Computed values

We ran DFT-PBEsol on AlSr2Zn (R3m, rhombohedral) (remark: without LO-TO splitting) and found that its highest phonon wavenumber at q = 0 (without LO–TO splitting) is 258 1/cm.